NaInSe2 (space group R3m, #160)
functional: LDA
unit cell volume (hexagonal axes): 277.9 Å³
number of formula units Z: 3

CeNiP2 (space group Pmm2)
functional: r²SCAN
unit cell volume (12 atoms): 205.2 Å³

MgZr5Co6 (space group Immm, #71)
functional: r²SCAN
unit cell volume (Z = 2): 385.4 Å³

sodium trifluoroberyllate (NaBeF3) (space group C2/c, #15)
functional: r2SCAN+rVV10
unit cell volume (20 atoms): 229.4 Å³

MnCo7 (space group Im-3m, #229)
functional: r²SCAN
unit cell volume (16 atoms): 180.5 Å³
volume per atom: 11.28 Å³

aluminum nitride (AlN) (space group F-43m, #216)
functional: PBE0
unit cell volume (8 atoms): 83.12 Å³
volume per atom: 10.39 Å³

HfPdGe (space group P21/m)
functional: r²SCAN
unit cell volume: 301.9 Å³
number of atoms in the cell: 18

beta-uranium trioxide
functional: r2SCAN+D4
unit cell volume (40 atoms): 609.2 Å³

EuLaCo2Ge4 (space group Immm)
functional: PBE+U
unit cell volume (32 atoms): 610.6 Å³

ordered Ba0.5Ca0.5CuZn (space group P-3m1, #164)
functional: r²SCAN
unit cell volume: 138.7 Å³
number of atoms in the cell: 6
volume per atom: 23.12 Å³

Si4Se5S (space group C2/m)
functional: SevenNet-0 (machine-learned potential)
unit cell volume: 417.9 Å³
number of formula units Z: 2

wurtzite beryllium sulfide (space group P6_3mc, #186)
functional: r²SCAN
unit cell volume: 57.84 Å³
number of atoms in the cell: 4
volume per atom: 14.46 Å³

LuIrC (space group P4_2/mmc, #131)
functional: rev-vdW-DF2
unit cell volume: 92.70 Å³
number of atoms in the cell: 6
volume per atom: 15.45 Å³

Ba2ZnAsSb (space group Cmc2_1, #36)
functional: PET-OMAD-S (machine-learned potential)
unit cell volume: 665.6 Å³
number of formula units Z: 4

Bi2Sn2Te5 (space group P-3m1, #164)
functional: optB86b-vdW
unit cell volume: 301.6 Å³
number of formula units Z: 1

cubic double perovskite barium zinc tungstate
functional: PET-OMAD-S+D3(BJ) (machine-learned potential)
unit cell volume (Z = 4): 519.3 Å³

KRuOCl4 (space group C2/m, #12)
functional: r2SCAN+D3(BJ)
unit cell volume: 302.7 Å³
number of formula units Z: 2

CsNaH2O2 (space group Pm, #6)
functional: PBE+D4
unit cell volume: 114.0 Å³
number of formula units Z: 1
volume per atom: 19.00 Å³

CePd5Al2 (space group I4/mmm)
functional: r²SCAN
unit cell volume: 259.5 Å³
number of formula units Z: 2

Nb3Mn (space group Cmmm, #65)
functional: GGA-PBEsol
unit cell volume (8 atoms): 126.2 Å³
volume per atom: 15.78 Å³

Nd3Pt7Sb4 (space group C2/m, #12)
functional: r²SCAN
unit cell volume (28 atoms): 585.8 Å³

hafnium(IV) nitride (Hf3N4) (space group Cmcm, #63)
functional: r²SCAN
unit cell volume (28 atoms): 332.4 Å³
volume per atom: 11.87 Å³

Na3LaI3Br3 (space group P21/c)
functional: r2SCAN+rVV10
unit cell volume (40 atoms): 1307 Å³
volume per atom: 32.68 Å³

Sc2In3GaN6 (space group P4mm, #99)
functional: GGA-PBE
unit cell volume (12 atoms): 145.2 Å³

MoCd7As16 (space group I222)
functional: r²SCAN
unit cell volume: 1213 Å³
number of atoms in the cell: 48

W2TcAlSi5 (space group I4mm)
functional: r²SCAN
unit cell volume: 241.6 Å³
number of formula units Z: 2

ordered Sn0.5GeSi1.5N4 (space group Cc, #9)
functional: r²SCAN
unit cell volume: 672.1 Å³
number of atoms in the cell: 56

Cr3HfCN3 (space group P4/mmm, #123)
functional: rVV10
unit cell volume: 81.41 Å³
number of formula units Z: 1
volume per atom: 10.18 Å³

FeSO4 (space group Pnma)
functional: revTPSS
unit cell volume (Z = 4): 287.8 Å³

In3TeS2 (space group P-3m1, #164)
functional: rev-vdW-DF2
unit cell volume (12 atoms): 306.2 Å³

rhombohedral trinickel diselenide (space group R32, #155)
functional: MACE-MPA-0 (machine-learned potential)
unit cell volume (hexagonal axes, Z = 3): 228.1 Å³

ordered Hf0.75Ti0.25C (space group Pmmm, #47)
functional: r²SCAN
unit cell volume (8 atoms): 95.60 Å³